DFT results

bismuth diselenide (100) (C2/m) covered by rubidium hydride (100) (Fm-3m) / r2SCAN+rVV10 / work of separation per unit area 0.665 J/m2 / shortest distance across the interface 1.94 Å / interfacial dipole shift -1.80 eV
tetragonal Ca2 Co1 Ge4 Ir3 (P-4m2), Mössbauer signal from 193Ir nuclei / r2SCAN / mean IS (vs. metallic Ir) 0.66 mm/s
orthorhombic Ca1 F6 In1 Rb1 (Imma) / r2SCAN / E_above_hull 72 meV atom⁻¹ / cohesion energy 4.47 eV atom⁻¹ / crystallographic density Dx 3.29 g/cc
tetragonal Cs4 O4 Ru1 (I4/m) / HISS (remark: not the ground state) / net magnetic moment μ 0.2 μB per atom
LaAu3Al2 (P6/mmm) / HSE06 (remark: without LO-TO splitting) / highest Γ-point phonon frequency 311 1/cm
monoclinic Bi1 Er1 Na2 S4 (P2/m) / r2SCAN / me* along b 0.23 m_e / electron effective mass along [100] 0.44 m_e / effective electron mass along c* 4.5 m_e
hexagonal lanthana, N_O–Si_La pair / PBE0 / triple donor level (2+/3+) above Ev 2.38 eV / transition level (0/2+) above Ev 2.48 eV / transition level (2−/0) above Ev 5.14 eV
tetragonal Cu1 Pt4 (I4/m), +1.6% biaxial strain in the (001) plane / r2SCAN / lowest ω_opt(Γ) (< 0 if imaginary) 95.52 1/cm